DFT results

1. Bi2Zn2MnO8 (space group No. 14): PBE+U (remark: another spin order may be lower) net moment 2.72 μB/formula unit
2. CdAg2Br4 (space group No. 121): r2SCAN+rVV10 net moment 0.00 μB/formula unit
3. Sn3CuNb11Ti (space group No. 25): r2SCAN net moment 0.00 μB/formula unit
4. L12 MnPd3 (space group Pm-3m): r2SCAN (remark: the magnetic order is undecided) net moment 0.00 μB/formula unit
5. CrInTe4 (space group P2/m): LDA net moment 0.00 μB/formula unit
6. AlCo2MnSc2 (space group No. 12): optB86b-vdW (remark: another spin order may be lower) net moment 2.54 μB/formula unit
7. MoKF4 (space group No. 15): HSE06 net moment 0.00 μB/formula unit
8. AlFeRe2 (space group No. 47): mTASK (remark: another spin order may be lower) net moment 2.71 μB/formula unit